Simulation summary

Ta2VCrCo2 in C2/m
functional: optPBE-vdW
V/N: 14 Å³ per atom

VZnAgO4 in I-4, tetragonal
functional: DFT (r2SCAN)
V/N: 15 Å³ per atom

MnSn4 in I4/mmm
functional: r²SCAN+rVV10
V/N: 25 Å³ per atom

ZnCdMg2Se2S2 in C2, monoclinic
functional: vdW-DF
V/N: 26 Å³ per atom

Ga3AsTe3 in R3m, rhombohedral, 6 GPa
functional: DFT (PBEsol)
V/N: 22 Å³ per atom

PaBa2Br8 in C2/m, monoclinic
functional: r²SCAN+rVV10
V/N: 40 Å³ per atom

Mg0.75Ni0.25Ta2O6 in P4_2/mnm, tetragonal, random solid solution
functional: r²SCAN+U
V/N: 11 Å³ per atom

chalcopyrite AlGaP2
functional: PET-OMAD-S (machine-learned potential)
V/N: 20 Å³ per atom